Calculated properties

DFT-r2SCAN gives tetragonal Cu$_{9}$BaSi$_{4}$ (I4/mcm) a stiffness coefficient c$_{11}$ of 223 GPa, a stiffness coefficient c$_{12}$ of 99.1 GPa, a stiffness coefficient c$_{13}$ of 71.3 GPa, a stiffness coefficient c$_{33}$ of 244 GPa, a stiffness coefficient c$_{44}$ of 78.3 GPa and a stiffness coefficient c$_{66}$ of 79.3 GPa.